Simulation summary

According to DFT (r2SCAN), GeSi7O16 (space group P3121) has a Δa/a0 in percent at a ΔV/V0 of 1% of 0.37 and a Δc/c0 in percent at a ΔV/V0 of 1% of 0.25.
At the DFT (r2SCAN) level, rhombohedral W₂Sr₃O₉ (space group R3̄c, rhombohedral) shows a Δa/a0 in percent at a ΔV/V0 of 1% of 0.29 and a Δc/c0 in percent at a ΔV/V0 of 1% of 0.42.
According to r2SCAN+rVV10, paralaurionite (lead hydroxychloride) has a Δa/a0 in percent at a ΔV/V0 of 1% of 0.21, a Δb/b (%) per 1% ΔV/V of 0.26 and a Δc/c0 in percent at a ΔV/V0 of 1% of 0.38.
At the DFT (r2SCAN) level, monoclinic CsNa₂Cl₃·2H₂O (space group C2/c, monoclinic) shows a Δa/a0 in percent at a ΔV/V0 of 1% of 0.24, a Δb/b (%) per 1% ΔV/V of 0.32 and a Δc/c0 in percent at a ΔV/V0 of 1% of 0.48.
At the DFT (r2SCAN) level, tetragonal ZnCa₄O₅ (space group I4, tetragonal) shows a Δa/a0 in percent at a ΔV/V0 of 1% of 0.29 and a Δc/c0 in percent at a ΔV/V0 of 1% of 0.43.
According to r2SCAN+U, rhombohedral BCAO (space group R3̄, rhombohedral) has a Δa/a0 in percent at a ΔV/V0 of 1% of 0.09 and a Δc/c0 in percent at a ΔV/V0 of 1% of 0.82.
At the DFT (r2SCAN) level, tetragonal InCu₂Zr₂ (space group P4₂/mnm, tetragonal) shows a Δa/a0 in percent at a ΔV/V0 of 1% of 0.33 and a Δc/c0 in percent at a ΔV/V0 of 1% of 0.34.
At the DFT (r2SCAN) level, Ba7Ti2Ta4O21 (space group R-3m) shows a Δa/a0 in percent at a ΔV/V0 of 1% of 0.29 and a Δc/c0 in percent at a ΔV/V0 of 1% of 0.41.
According to DFT (r2SCAN), eta-Ta₂N₃ (space group Pnma, orthorhombic) has a Δa/a0 in percent at a ΔV/V0 of 1% of 0.27, a Δb/b (%) per 1% ΔV/V of 0.30 and a Δc/c0 in percent at a ΔV/V0 of 1% of 0.43.
At the DFT (r2SCAN) level, D019 Fe3Ga (space group P63/mmc) (remark: In frozen waves, with the same functional and other k-points, the mode nearest to the one at 93 cm⁻¹ lies at 79, so that frequency is doubtful) shows a Δa/a0 in percent at a ΔV/V0 of 1% of 0.35 and a Δc/c0 in percent at a ΔV/V0 of 1% of 0.30.
According to DFT (r2SCAN), trigonal Zn₂SrP₂ (space group P3̄m1, trigonal) has a Δa/a0 in percent at a ΔV/V0 of 1% of 0.33 and a Δc/c0 in percent at a ΔV/V0 of 1% of 0.35.
According to DFT (r2SCAN), tetragonal Co₂TbB₂ (space group I4/mmm, tetragonal) has a Δa/a0 in percent at a ΔV/V0 of 1% of 0.23 and a Δc/c0 in percent at a ΔV/V0 of 1% of 0.53.
According to DFT (r2SCAN), zircon-type ZrSiO₄ has a Δa/a0 in percent at a ΔV/V0 of 1% of 0.40 and a Δc/c0 in percent at a ΔV/V0 of 1% of 0.21.
At the DFT (r2SCAN) level, tetragonal GaFe₆Ge (space group P4/mmm, tetragonal) shows a Δa/a0 in percent at a ΔV/V0 of 1% of 0.34 and a Δc/c0 in percent at a ΔV/V0 of 1% of 0.31.
At the DFT (r2SCAN) level, Mg2(SeO3)F2 (space group Pnma) shows a Δa/a0 in percent at a ΔV/V0 of 1% of 0.33, a Δb/b (%) per 1% ΔV/V of 0.22 and a Δc/c0 in percent at a ΔV/V0 of 1% of 0.45.
At the DFT (r2SCAN) level, SrSbF5 (space group Pbcm) shows a Δa/a0 in percent at a ΔV/V0 of 1% of 0.34, a Δb/b (%) per 1% ΔV/V of 0.41 and a Δc/c0 in percent at a ΔV/V0 of 1% of 0.26.
According to DFT (r2SCAN), Mo5B2P (space group I4/mcm) has a Δa/a0 in percent at a ΔV/V0 of 1% of 0.30 and a Δc/c0 in percent at a ΔV/V0 of 1% of 0.41.
At the DFT (r2SCAN) level, orthorhombic Y₂TeO₆ (space group P2₁2₁2₁, orthorhombic) shows a Δa/a0 in percent at a ΔV/V0 of 1% of 0.27, a Δb/b (%) per 1% ΔV/V of 0.36 and a Δc/c0 in percent at a ΔV/V0 of 1% of 0.38.
At the DFT (r2SCAN) level, tetragonal Pd₂La₂O₅ (space group P4₂/m, tetragonal) shows a Δa/a0 in percent at a ΔV/V0 of 1% of 0.38 and a Δc/c0 in percent at a ΔV/V0 of 1% of 0.24.
At the DFT (r2SCAN) level, InAl11O17 (space group P63/mmc) shows a Δa/a0 in percent at a ΔV/V0 of 1% of 0.29 and a Δc/c0 in percent at a ΔV/V0 of 1% of 0.42.
At the DFT (r2SCAN) level, tetragonal Ag₃SbS₄ (space group I4̄2m, tetragonal) shows a Δa/a0 in percent at a ΔV/V0 of 1% of 0.34 and a Δc/c0 in percent at a ΔV/V0 of 1% of 0.31.
At the DFT (r2SCAN) level, orthorhombic perovskite barium titanate shows a Δa/a0 in percent at a ΔV/V0 of 1% of 0.07, a Δb/b (%) per 1% ΔV/V of 0.42 and a Δc/c0 in percent at a ΔV/V0 of 1% of 0.51.
At the DFT (r2SCAN) level, orthorhombic Sc₅As₄Te (space group Immm, orthorhombic) shows a Δa/a0 in percent at a ΔV/V0 of 1% of 0.32, a Δb/b (%) per 1% ΔV/V of 0.34 and a Δc/c0 in percent at a ΔV/V0 of 1% of 0.33.
According to DFT (r2SCAN), hexagonal Mn₂Tb₃C₆ (space group P6₃/m, hexagonal) has a Δa/a0 in percent at a ΔV/V0 of 1% of 0.32 and a Δc/c0 in percent at a ΔV/V0 of 1% of 0.36.
At the DFT (r2SCAN) level, tetragonal Sc₂SrBa₂O₆ (space group I4/mmm, tetragonal) shows a Δa/a0 in percent at a ΔV/V0 of 1% of 0.28 and a Δc/c0 in percent at a ΔV/V0 of 1% of 0.43.
At the DFT (r2SCAN) level, orthorhombic calcium scandate (space group Pnma, orthorhombic) shows a Δa/a0 in percent at a ΔV/V0 of 1% of 0.44, a Δb/b (%) per 1% ΔV/V of 0.27 and a Δc/c0 in percent at a ΔV/V0 of 1% of 0.29.